[r2SCAN+rVV10] monoclinic tellurium tetrafluoride in C2/c: shortest Te–F bond length = 1.87 Å
[DFT-r2SCAN] trigonal RaB12H12 in P31c: shortest B–H bond length = 1.20 Å, shortest Ra–H bond length = 2.81 Å
[DFT-r2SCAN] monoclinic nickel silicide Ni7Si3 in C2/m: shortest Ni–Si bond length = 2.29 Å
[DFT-r2SCAN] Ga4SnS7 in Pmn21: shortest Ga–S bond length = 2.21 Å, shortest Sn–S bond length = 2.66 Å
[DFT-r2SCAN] orthorhombic intermetallic Cu3Au8Al2 in Cmmm: shortest Au–Al bond length = 2.56 Å, shortest Cu–Au bond length = 2.64 Å
[r2SCAN+rVV10] trigonal cesium potassium magnesium chloride Cs3KMg2Cl8 in P-3m1: shortest Mg–Cl bond length = 2.28 Å, shortest K–Cl bond length = 2.94 Å, shortest Cs–Cl bond length = 3.28 Å
[r2SCAN+rVV10] tetragonal CsTlGeTe5 in I4/mcm: shortest Ge–Te bond length = 2.61 Å, d_NN(Te–Te) = 3.06 Å, shortest Tl–Te bond length = 3.52 Å, shortest Cs–Tl bond length = 3.84 Å
[DFT-r2SCAN] orthorhombic barium neodymium tin sulfide BaNdSn2S6 in Pmc2_1: shortest Sn–S bond length = 2.45 Å, shortest Nd–S bond length = 2.88 Å, shortest Ba–S bond length = 3.15 Å
[r2SCAN+rVV10] Ba3ZrAs3 in Cmce: shortest Zr–As bond length = 2.62 Å, shortest Ba–As bond length = 3.25 Å
[DFT-r2SCAN] trigonal Ti4Sn2CN in P-3m1: shortest Ti–N bond length = 2.10 Å, shortest Ti–C bond length = 2.14 Å, shortest Ti–Sn bond length = 2.94 Å
[r2SCAN+U] K3AgNi2F9 in C2/m: shortest Ni–F bond length = 1.95 Å, shortest Ag–F bond length = 2.11 Å, shortest K–F bond length = 2.81 Å
[DFT-r2SCAN] triclinic Na2Cu2Si4O11 in P-1: shortest Si–O bond length = 1.59 Å, shortest Cu–O bond length = 1.91 Å, shortest Na–O bond length = 2.29 Å
[r2SCAN+rVV10] rhombohedral hafnium niobium chloride HfNb6Cl18 in R-3: shortest Nb–Cl bond length = 2.45 Å, shortest Hf–Cl bond length = 2.46 Å
[DFT-r2SCAN] Ruddlesden–Popper NaSmTiO4 in P4/nmm: shortest Ti–O bond length = 1.75 Å, shortest Sm–O bond length = 2.27 Å, shortest Na–O bond length = 2.29 Å
[r2SCAN+rVV10] Na4Pu3HfTe8 in R-3m: shortest Hf–Te bond length = 2.94 Å, shortest Pu–Te bond length = 3.14 Å, shortest Na–Te bond length = 3.17 Å
[DFT-r2SCAN] monoclinic calcium hafnium zirconium arsenide Ca3HfZr2As6 in C2/m: shortest Hf–As bond length = 2.74 Å, shortest Zr–As bond length = 2.76 Å, shortest Ca–As bond length = 2.94 Å
[r2SCAN+rVV10] monoclinic CsPaOBr4 in C2/m: shortest Pa–O bond length = 2.09 Å, shortest Pa–Br bond length = 2.75 Å, shortest Cs–Br bond length = 3.61 Å
[DFT-r2SCAN] rhombohedral potassium platinum uranium oxide K2PtU3O12 in R-3m: shortest Pt–O bond length = 1.98 Å, shortest U–O bond length = 2.00 Å, shortest K–O bond length = 3.14 Å
[DFT-r2SCAN] Fe2RhCu in I4/mmm: shortest Fe–Cu bond length = 2.60 Å, shortest Fe–Rh bond length = 2.60 Å
[r2SCAN+rVV10] K9O2Br3F in P-3m1: shortest K–O bond length = 2.52 Å, shortest K–F bond length = 2.69 Å, shortest K–Br bond length = 3.67 Å
[DFT-r2SCAN] SrCaCu4Al2 in P-6m2: shortest Cu–Al bond length = 2.47 Å, shortest Ca–Cu bond length = 2.85 Å, shortest Sr–Cu bond length = 3.04 Å
[DFT-r2SCAN] monoclinic intermetallic Sr2Ir2Sn in C2/c: d_NN(Ir–Ir) = 2.49 Å, shortest Ir–Sn bond length = 2.71 Å, shortest Sr–Ir bond length = 3.15 Å
[DFT-r2SCAN] monoclinic francium neptunium fluoride Fr3NpF7 in Cm: shortest Np–F bond length = 2.21 Å, shortest Fr–F bond length = 2.97 Å
[DFT-r2SCAN] Ba4AuGa in C2/c: shortest Ba–Au bond length = 3.29 Å, shortest Ba–Ga bond length = 3.50 Å
[DFT-r2SCAN] monoclinic Sr8Cu4Mn6O15S4 in C2/m: shortest Mn–O bond length = 1.87 Å, shortest Cu–S bond length = 2.39 Å, shortest Sr–O bond length = 2.47 Å
[r2SCAN+rVV10] CsAlSi in P4/nmm: shortest Al–Si bond length = 2.59 Å, shortest Cs–Si bond length = 3.52 Å
[r2SCAN+U] trigonal uranium neptunium oxide U2NpO6 in P-3m1: shortest Np–O bond length = 2.36 Å, shortest U–O bond length = 2.36 Å
[r2SCAN+rVV10] monoclinic strontium palladium phosphide Sr2PdP in P2_1/m: shortest Pd–P bond length = 2.52 Å, shortest Sr–Pd bond length = 2.99 Å
[DFT-r2SCAN] tetragonal intermetallic Ta4W3 in I4/mmm: d_NN(W–W) = 2.75 Å, shortest Ta–W bond length = 2.78 Å
[r2SCAN+rVV10] triclinic GaAtBr in P1: shortest Ga–Br bond length = 2.32 Å, d_NN(Ga–Ga) = 2.42 Å, shortest Ga–At bond length = 2.61 Å
[r2SCAN+rVV10] monoclinic Rb2PaCl4F2 in C2/m: shortest Pa–F bond length = 2.11 Å, shortest Pa–Cl bond length = 2.69 Å, shortest Rb–F bond length = 2.82 Å
[r2SCAN+rVV10] monoclinic palladium gold iodide PdAu3I8 in C2/m: shortest Pd–I bond length = 2.61 Å, shortest Au–I bond length = 2.73 Å